DFT results

anisotropic Eliashberg theory in PBEsol predicts that Zr₂PdH₂ in I4/mmm has an anisotropic Eliashberg Tc of 2.5 K.
anisotropic Eliashberg theory in PBEsol gives Hf3Zr3ReBi2 in P-62m an anisotropic Eliashberg Tc of 11.1 K.
anisotropic Eliashberg theory in PBEsol predicts that YbCuSb₂ in P4/nmm has an anisotropic Eliashberg Tc of 0.0 K.
anisotropic Eliashberg theory in PBEsol predicts that LiCuBe₂ in Fm3̄m has an anisotropic Eliashberg Tc of 1.5 K.
anisotropic Eliashberg theory in PBEsol gives LaPt in Cmcm an anisotropic Eliashberg Tc of 0.2 K.
anisotropic Eliashberg theory in PBEsol gives Zr₂RhH₂ in I4/mmm an anisotropic Eliashberg Tc of 3.8 K.
anisotropic Eliashberg theory in PBEsol gives niobium(IV) carbide in P6₃/mmc an anisotropic Eliashberg Tc of 1.5 K. As measured, NbC (NaCl type, Fm-3m) has a superconducting temperature of 11.6 K.
anisotropic Eliashberg theory in PBEsol gives CaLaSb in I4/mmm an anisotropic Eliashberg Tc of 0.0 K.
anisotropic Eliashberg theory in PBEsol predicts that LaRuN₂ in P4/mmm has an anisotropic Eliashberg Tc of 4.1 K.
anisotropic Eliashberg theory in PBEsol gives Os₂TiAl in Fm3̄m an anisotropic Eliashberg Tc of 0.1 K.
anisotropic Eliashberg theory in PBEsol predicts that Sc₃Zr₂S₄ in P3̄m1 has an anisotropic Eliashberg Tc of 3.6 K.
anisotropic Eliashberg theory in PBEsol predicts that LiY₂MgRh₈ in P4̄m2 has an anisotropic Eliashberg Tc of 7.9 K.